Computed values

[PBE] MoRuCo2 [P4/mmm]: unit cell volume (4 atoms) = 50.00 Å³, volume per atom = 12.50 Å³
[MACE-MPA-0 (machine-learned potential)] hexagonal Ba2Zn2SiSn [P-6m2, #187]: volume of the conventional unit cell = 180.2 Å³, number of formula units Z = 1, volume per atom = 30.03 Å³
[r2SCAN] hexagonal Hf6IrAl2 [P-62m, #189]: unit cell volume (9 atoms) = 180.6 Å³
[MACE-MPA-0 (machine-learned potential)] monoclinic TiSi3C4 [Cm, #8]: unit cell volume = 180.4 Å³, number of atoms in the cell = 16, volume per atom = 11.28 Å³
[r2SCAN] SnC8Si [Cm]: volume of the conventional unit cell = 165.0 Å³, number of formula units Z = 2
[PBEsol] Sc2S3 [Fddd]: cell volume (Z = 16) = 1642 Å³
[MACE-MPA-0 (machine-learned potential)] rhombohedral InGaPSb [R3m, #160]: unit cell volume (hexagonal axes) = 343.9 Å³, number of formula units Z = 3
[r²SCAN+rVV10] Sn3S5 [Cc]: unit cell volume = 881.0 Å³, number of formula units Z = 4, volume per atom = 27.53 Å³
[r2SCAN] Fe4Sb5O13 [P-1] (remark: not the ground state): cell volume V = 641.5 Å³, number of atoms in the cell = 44, volume per atom = 14.58 Å³
[r2SCAN] rhombohedral BiBO3 [R-3c, #167]: conventional cell volume (hexagonal axes) = 391.2 Å³, number of atoms in the cell = 30
[PBEsol] MgSe [P3m1]: volume of the conventional unit cell (12 atoms) = 313.9 Å³
[r2SCAN] cubic Be4CN4 [P-43m, #215]: conventional cell volume (Z = 1) = 56.61 Å³
[MACE-MPA-0 (machine-learned potential)] monoclinic Ba2Mg4NiPt [Pm, #6]: unit cell volume = 646.0 Å³, number of atoms in the cell = 24
[optB86b-vdW] orthorhombic DyAsTe [Pnma, #62]: unit cell volume (Z = 4) = 297.6 Å³
[r2SCAN] tetragonal Sr2MnSbO6 [I4/m, #87]: volume of the conventional unit cell = 249.4 Å³, number of atoms in the cell = 20, volume per atom = 12.47 Å³
[r2SCAN] monoclinic Ga4SnS7 [Pc, #7]: cell volume (Z = 2) = 563.5 Å³
[PBEsol] monoclinic InAlGa3N5 [P2/m, #10]: volume of the conventional unit cell = 196.3 Å³, number of formula units Z = 2, volume per atom = 9.814 Å³
[r²SCAN+rVV10] orthorhombic SiSe [Cmc21, #36]: unit cell volume (8 atoms) = 195.3 Å³
[LAK] hexagonal SrPd2Al3 [P6/mmm, #191]: conventional cell volume = 116.4 Å³, number of formula units Z = 1
[BLYP+D3] In4AlN5 [R3m]: volume of the conventional unit cell (hexagonal axes) = 455.5 Å³, number of atoms in the cell = 30, volume per atom = 15.18 Å³
[optB86b-vdW] trigonal TiSnPtSe6 [P312, #149]: cell volume = 215.5 Å³, number of atoms in the cell = 9
[HSE06] orthorhombic GdSi [Pnma, #62]: volume of the unit cell = 178.2 Å³, number of formula units Z = 4
[PBEsol] tetragonal ScB4N5 [I-4m2, #119]: volume of the conventional unit cell = 142.4 Å³, number of atoms in the cell = 20
[r2SCAN] monoclinic Y6SiSe5 [C2/m, #12]: unit cell volume (Z = 2) = 582.0 Å³
[PBEsol] rhombohedral TaV2B6 [R-3m, #166]: unit-cell volume (hexagonal axes) = 221.9 Å³, number of formula units Z = 3
[PBE] hexagonal CuBi [P63/mmc, #194]: conventional cell volume (Z = 2) = 87.82 Å³
[PBEsol] orthorhombic TiMoCN [Pmm2, #25]: volume of the unit cell = 39.88 Å³, number of formula units Z = 1, volume per atom = 9.970 Å³
[PBEsol] monoclinic Pb3SnTe3S [Cm, #8]: unit cell volume = 980.5 Å³, number of atoms in the cell = 32
[r2SCAN] CaGeSi4 [P-3m1]: cell volume = 255.1 Å³, number of atoms in the cell = 12
[PBEsol] tetragonal Li5MoNAs2 [P4/mmm, #123]: unit cell volume = 118.6 Å³, number of formula units Z = 1
[PET-OMat-S+D3(BJ) (machine-learned potential)] ramsdellite TiO2 [Pnma, #62]: conventional cell volume (12 atoms) = 134.5 Å³
[LDA] Pt3In [Cmmm]: volume of the unit cell = 126.3 Å³, number of atoms in the cell = 8